Calculated properties

Compound	Symmetry	Theory	Volume [Å³ per atom]
Sc₃Ag	Imma	r²SCAN	22.3
Ba₂TiNbO₆	Fm-3m	r²SCAN	13.3